DFT results

r²SCAN predicts that amorphous Mo55B17Ni17Co11 (remark: a learned potential made the glass) has a vibrational entropy at 300 K of 3.36 k_B per atom and a zero-point energy of 44.1 meV/atom.

r²SCAN gives amorphous Co58P25B12Fe5 (remark: a learned potential made the glass) a vibrational entropy at 300 K of 2.85 k_B per atom and a zero-point energy of 51.2 meV/atom.

r2SCAN+rVV10 gives amorphous (SiO$_2$)$_{0.78}$(P$_2$O$_5$)$_{0.122}$(B$_2$O$_3$)$_{0.055}$(Al$_2$O$_3$)$_{0.043}$ (remark: a learned potential made the glass) a vibrational entropy at 300 K of 1.71 k_B per atom and a zero-point energy of 107 meV/atom.

r2SCAN+rVV10 gives amorphous (HfO$_2$)$_{0.471}$(Ta$_2$O$_5$)$_{0.19}$(Al$_2$O$_3$)$_{0.118}$(ZrO$_2$)$_{0.222}$ (remark: a learned potential made the glass) a vibrational entropy at 300 K of 2.26 k_B per atom and a zero-point energy of 72.9 meV/atom.

r2SCAN+rVV10 predicts that amorphous Si25Te50Se25 (remark: a learned potential made the glass) has a vibrational entropy at 300 K of 4.99 k_B per atom and a zero-point energy of 30.5 meV/atom.

r²SCAN gives amorphous Fe$_{64}$Hf$_9$B$_{27}$ (at.%) (remark: a learned potential made the glass) a vibrational entropy at 300 K of 2.96 k_B per atom and a zero-point energy of 52.2 meV/atom.

r2SCAN+rVV10 gives amorphous Ga$_2$O$_3$–ZnO–In$_2$O$_3$ (39.4 mol% Ga$_2$O$_3$, 42.5 mol% ZnO, 18.1 mol% In$_2$O$_3$) (remark: a learned potential made the glass) a vibrational entropy at 300 K of 2.55 k_B per atom and a zero-point energy of 65.2 meV/atom.

r2SCAN+rVV10 gives amorphous La31Ge27Ti27Ta15 oxide (remark: a learned potential made the glass) a vibrational entropy at 300 K of 2.45 k_B per atom and a zero-point energy of 69.3 meV/atom.

r²SCAN predicts that amorphous Zr$_{66.7}$Fe$_{16.6}$Ni$_{16.6}$ (at.%) (remark: a learned potential made the glass) has a vibrational entropy at 300 K of 4.57 k_B per atom and a zero-point energy of 25.7 meV/atom.

r2SCAN+rVV10 gives amorphous Si35Sr24Ti22Al19 oxide (remark: a learned potential made the glass) a vibrational entropy at 300 K of 2.12 k_B per atom and a zero-point energy of 84.5 meV/atom.

r2SCAN+rVV10 predicts that amorphous Si67N33 at 2.327 g/cm³ (remark: a learned potential made the glass) has a vibrational entropy at 300 K of 1.82 k_B per atom and a zero-point energy of 83.0 meV/atom.

r2SCAN+rVV10 predicts that amorphous Si$_{60}$H$_{27}$C$_{13}$ (ρ = 1.908 g/cm³) (remark: a learned potential made the glass; the alloy has partly unmixed) has a vibrational entropy at 300 K of 1.92 k_B per atom and a zero-point energy of 123 meV/atom.